Simulation summary

Task: estimate the r²SCAN result for La2MgPd (P4/mmm).
Answer: imaginary part of the dielectric constant due to interband transitions at 0.5 eV 62, imaginary part of the dielectric constant due to interband transitions at 0.75 eV 43, imaginary part of the dielectric constant due to interband transitions at 1 eV 26, imaginary part of the dielectric constant due to interband transitions at 1.25 eV 21, imaginary part of the dielectric constant due to interband transitions at 1.5 eV 20 and imaginary part of the dielectric constant due to interband transitions at 2 eV 15

Q: What does a learned potential give for a-Se47.1S28.9As12Ga12?
A: The specific mass is 3.722 g/cm3, the number density is 35.112 atoms/nm³ and the average CN is 2.417.